Computed values

Crystal; Symmetry; System; Theory; Result
MgHg2Te3; P3m1; -; r2SCAN+rVV10; "calculated density 6.53 g cm⁻³; energy relative to competing phases 8 meV atom⁻¹; cohesive energy (E_coh) 2.24 eV/atom"
BaYAgTe3; Cmcm; -; r2SCAN+rVV10; "E_above_hull 0.0 meV atom⁻¹; cohesive energy (E_coh) 4.37 eV/atom; calculated density 6.19 g cm⁻³; E_form (SOC) -1.485 eV/atom"
Ag₇Mg; Fm-3m; -; r2SCAN; "occupation n_4d per Ag atom 9.9; occupied Ag 4d band center relative to the Fermi level -4.90 eV"
AgAl₃Au₂CaY₂; Amm2; -; r2SCAN; DOS at E_F 0.53 per eV per atom
PdPt₉Y₂; P4/mmm; -; r2SCAN; "EFG tensor eigenvalue V_zz for Y -0.68 ×10²¹ V/m²; η_Q(Y) 0.00; EFG tensor eigenvalue V_zz for Pd -3.34 ×10²¹ V/m²; η_Q(Pd) 0.00; absolute value of the nuclear quadrupole coupling constant of palladium 53.2 MHz; highest ν_NQR(Pd) 16.0 MHz"
chalcopyrite MgP₂Si; -; -; r2SCAN+rVV10; formation energy per atom -0.52 eV/atom
ordered Ba₁.₅Ca₀.₅TcN₃; P-3m1; -; r2SCAN; "E_above_hull 0.0 meV atom⁻¹; cohesive energy (E_coh) 5.00 eV/atom; calculated density 4.96 g cm⁻³"
C₅TaTi₄; I4/m; (100) slab, TiC-terminated, with TiC and TaC beneath; r2SCAN; electron work function 3.97 eV
CdF₆K₂Na; I4/m; mercury incorporated on the cadmium sublattice, substitution level 1/4; r2SCAN+SOC; DOS near E_F (about ±0.4 eV) 0.526 states/eV per atom
IrPtS₄; C2/m; -; r2SCAN+rVV10; "Ir–S nearest-neighbor distance 2.36 Å; Pt–S nearest-neighbor distance 2.38 Å"
Rh₅SiZr; P4/mmm; -; r2SCAN; "C11 335 GPa; C12 162 GPa; C13 173 GPa; C33 339 GPa; C44 103 GPa; C66 141 GPa"
CuFe₅O₈; F-43m; -; r2SCAN+U; EFG tensor eigenvalue V_zz for Cu 0.00 ×10²¹ V/m²